DFT results

## TlCdI2Cl (Amm2)
r²SCAN results
unit cell volume (Z = 2): 363.5 Å³
volume per atom: 36.35 Å³

## Hg2S (Pn-3m)
PET-MAD-S 1.6 (machine-learned potential) results
unit cell volume: 206.4 Å³
number of atoms in the cell: 6

## Sn2Pb2S2TeSe (Pm)
rev-vdW-DF2 results
unit cell volume: 228.2 Å³
number of formula units Z: 1
volume per atom: 28.52 Å³

## SrCa2MgPd (P4/mmm)
r²SCAN results
unit cell volume (Z = 1): 168.4 Å³

## LiGaSeS (I2_12_12_1)
PET-MAD-S 1.6+D3(BJ) (machine-learned potential) results
unit cell volume (16 atoms): 338.3 Å³

## Ta2TiNbO8 (Imm2)
GGA-PBE results
unit cell volume (Z = 2): 282.2 Å³

## NbZn2Si (P4/mmm)
GGA-PBEsol results
unit cell volume: 57.24 Å³
number of formula units Z: 1

## MgBi2O6 (C2/m)
AM05 results
unit cell volume (Z = 2): 252.1 Å³
volume per atom: 14.00 Å³

## MnCd2 (P4/mmm)
PET-OMat-S (machine-learned potential) results
remark: not the ground state
unit cell volume: 67.15 Å³
number of atoms in the cell: 3

## Ga3PAs2 (P3m1)
GFN1-xTB (tight binding) results
unit cell volume (6 atoms): 140.9 Å³

## Ru2NiCu (P4/mmm)
r2SCAN+rVV10 results
unit cell volume (Z = 1): 49.01 Å³

## Ca3ZnCr8O16 (P-4m2)
r2SCAN+U results
unit cell volume: 318.4 Å³
number of formula units Z: 1

## brucite (magnesium hydroxide)
rVV10 results
unit cell volume (5 atoms): 40.95 Å³

## HfSi3O8 (Immm)
r²SCAN results
unit cell volume (Z = 2): 215.8 Å³

## Ca2MgPt2 (Immm)
r²SCAN results
unit cell volume (10 atoms): 219.8 Å³

## Zn4Hg4S4Te3Se (P3m1)
GGA-PBE results
unit cell volume: 439.0 Å³
number of formula units Z: 1

## Hf2TaC3 (I4/mmm)
LDA results
unit cell volume (12 atoms): 138.3 Å³

## PbSi6 (R-3m)
r²SCAN results
unit cell volume (hexagonal axes, Z = 6): 959.3 Å³

## Ag2Tl2AsCl (Pmn2_1)
SevenNet-0 (machine-learned potential) results
unit cell volume (12 atoms): 343.1 Å³
volume per atom: 28.59 Å³

## La2RuAu3Al4 (P-4m2)
r²SCAN results
unit cell volume (Z = 1): 201.4 Å³

## In4Al2NSb5 (Pm)
MACE-MPA-0 (machine-learned potential) results
unit cell volume: 359.0 Å³
number of atoms in the cell: 12
volume per atom: 29.91 Å³

## InGaAl2N4 (C2/m)
GGA-PBEsol results
unit cell volume: 154.8 Å³
number of atoms in the cell: 16
volume per atom: 9.674 Å³

## PdIrF6 (P-31c)
r²SCAN results
unit cell volume (16 atoms): 206.9 Å³

## NiCrO2 (P2_1/m)
r²SCAN results
unit cell volume: 86.80 Å³
number of formula units Z: 2